Simulation summary

cubic Ta15Ru (space group Pm-3m, cubic) was studied in DFT (r2SCAN), where its imaginary part of the interband dielectric function at 0.5 eV equals 74, its imaginary part of the interband dielectric function at 0.75 eV equals 27, its imaginary part of the interband dielectric function at 1 eV equals 15, its imaginary part of the interband dielectric function at 1.25 eV equals 13, its imaginary part of the interband dielectric function at 1.5 eV equals 14 and its imaginary part of the interband dielectric function at 2 eV equals 14.
orthorhombic ordered Ba0.5Ca0.5Ge2 (space group Immm, orthorhombic) was studied in DFT (r2SCAN), where its imaginary part of the interband dielectric function at 0.5 eV equals 44, its imaginary part of the interband dielectric function at 0.75 eV equals 30, its imaginary part of the interband dielectric function at 1 eV equals 17, its imaginary part of the interband dielectric function at 1.25 eV equals 16, its imaginary part of the interband dielectric function at 1.5 eV equals 9.7 and its imaginary part of the interband dielectric function at 2 eV equals 8.6.
Fe5Co4 (space group I4/mmm) was studied in DFT (r2SCAN), where its imaginary part of the interband dielectric function at 0.5 eV equals 27, its imaginary part of the interband dielectric function at 0.75 eV equals 23, its imaginary part of the interband dielectric function at 1 eV equals 20, its imaginary part of the interband dielectric function at 1.25 eV equals 16, its imaginary part of the interband dielectric function at 1.5 eV equals 16 and its imaginary part of the interband dielectric function at 2 eV equals 17.
tetragonal Mg2HfPd3 (space group P4/mmm, tetragonal) was studied in DFT (r2SCAN), where its imaginary part of the interband dielectric function at 0.5 eV equals 69, its imaginary part of the interband dielectric function at 0.75 eV equals 43, its imaginary part of the interband dielectric function at 1 eV equals 21, its imaginary part of the interband dielectric function at 1.25 eV equals 14, its imaginary part of the interband dielectric function at 1.5 eV equals 10 and its imaginary part of the interband dielectric function at 2 eV equals 8.7.
tetragonal ordered YZn2Ga0.5Al1.5 (space group P-4m2, tetragonal) was studied in DFT (r2SCAN), where its imaginary part of the interband dielectric function at 3 eV equals 21 and its imaginary part of the interband dielectric function at 5 eV equals 6.9.
tetragonal Y2HfPt2 (space group P4/mbm, tetragonal) was studied in DFT (r2SCAN), where its imaginary part of the interband dielectric function at 0.5 eV equals 52, its imaginary part of the interband dielectric function at 0.75 eV equals 31, its imaginary part of the interband dielectric function at 1 eV equals 34, its imaginary part of the interband dielectric function at 1.25 eV equals 31, its imaginary part of the interband dielectric function at 1.5 eV equals 22 and its imaginary part of the interband dielectric function at 2 eV equals 21.
Within DFT (r2SCAN), tetragonal La2ScSnO (space group P4/mmm, tetragonal) is found to have an imaginary part of the interband dielectric function at 3 eV of 12 and an imaginary part of the interband dielectric function at 5 eV of 5.6.
Within DFT (r2SCAN), tetragonal CaCu8Sb4 (space group I4/m, tetragonal) is found to have an imaginary part of the interband dielectric function at 0.5 eV of 51, an imaginary part of the interband dielectric function at 0.75 eV of 25, an imaginary part of the interband dielectric function at 1 eV of 21, an imaginary part of the interband dielectric function at 1.25 eV of 18, an imaginary part of the interband dielectric function at 1.5 eV of 16 and an imaginary part of the interband dielectric function at 2 eV of 20.
hexagonal diplatinum silicide (space group P-62m, hexagonal) was studied in DFT (r2SCAN), where its imaginary part of the interband dielectric function at 3 eV equals 14 and its imaginary part of the interband dielectric function at 5 eV equals 9.0.
Within r2SCAN+rVV10, tetragonal InSn2Se3 (space group I4/mmm, tetragonal) is found to have an imaginary part of the interband dielectric function at 3 eV of 19 and an imaginary part of the interband dielectric function at 5 eV of 5.1.
Within DFT (r2SCAN), hexagonal Sc3RuAl3Sn2 (space group P-62m, hexagonal) is found to have an imaginary part of the interband dielectric function at 3 eV of 20 and an imaginary part of the interband dielectric function at 5 eV of 9.6.
Within DFT (r2SCAN), orthorhombic ordered MgIn0.5Ga2.5 (space group Pbam, orthorhombic) is found to have an imaginary part of the interband dielectric function at 0.5 eV of 135, an imaginary part of the interband dielectric function at 0.75 eV of 143, an imaginary part of the interband dielectric function at 1 eV of 108, an imaginary part of the interband dielectric function at 1.25 eV of 64, an imaginary part of the interband dielectric function at 1.5 eV of 34 and an imaginary part of the interband dielectric function at 2 eV of 16.
Within DFT (r2SCAN), orthorhombic Ca3Cu2Sn3 (space group Cmcm, orthorhombic) is found to have an imaginary part of the interband dielectric function at 3 eV of 10 and an imaginary part of the interband dielectric function at 5 eV of 5.9.
tetragonal ordered HfPdAuIn0.5Al0.5 (space group P-4m2, tetragonal) was studied in DFT (r2SCAN), where its imaginary part of the interband dielectric function at 0.5 eV equals 33, its imaginary part of the interband dielectric function at 0.75 eV equals 25, its imaginary part of the interband dielectric function at 1 eV equals 32, its imaginary part of the interband dielectric function at 1.25 eV equals 26, its imaginary part of the interband dielectric function at 1.5 eV equals 21 and its imaginary part of the interband dielectric function at 2 eV equals 12.
tetragonal ScCo2Ge2 (space group I4/mmm, tetragonal) was studied in DFT (r2SCAN), where its imaginary part of the interband dielectric function at 0.5 eV equals 57, its imaginary part of the interband dielectric function at 0.75 eV equals 36, its imaginary part of the interband dielectric function at 1 eV equals 29, its imaginary part of the interband dielectric function at 1.25 eV equals 30, its imaginary part of the interband dielectric function at 1.5 eV equals 19 and its imaginary part of the interband dielectric function at 2 eV equals 11.
Li13Si4 (space group Pbam) was studied in DFT (r2SCAN), where its imaginary part of the interband dielectric function at 3 eV equals 11 and its imaginary part of the interband dielectric function at 5 eV equals 6.5.